Simulation summary

Compound	Space group	Functional	Result
Al6Sb4Te3	Cc	r2SCAN+rVV10	conventional cell volume (Z = 4) 1577 Å³
CuCNSe	P6₃mc	MACE-MPA-0 (machine-learned potential)	conventional cell volume (Z = 2) 158.5 Å³
YAu₂	I4/mmm	SCAN	conventional cell volume (Z = 2) 122.9 Å³; volume per atom 20.48 Å³
SrEuMnSe₃	Cmcm	r2SCAN+rVV10	conventional cell volume 651.4 Å³; number of atoms in the cell 24
Na₃Hg	Fm3̄m	DFT-r2SCAN	conventional cell volume 442.6 Å³; number of atoms in the cell 16
Hf₂Cd₂N	P3̄m1	DFT (LDA)	conventional cell volume 83.30 Å³; number of formula units Z 1; volume per atom 16.66 Å³
Co₄RuNiAl₂	Cmmm	DFT-PBEsol	conventional cell volume 180.7 Å³; number of atoms in the cell 16; volume per atom 11.29 Å³
Sb₂TeBr	R3̄m	HSEsol	conventional cell volume (hexagonal axes) 792.5 Å³; number of atoms in the cell 24; volume per atom 33.02 Å³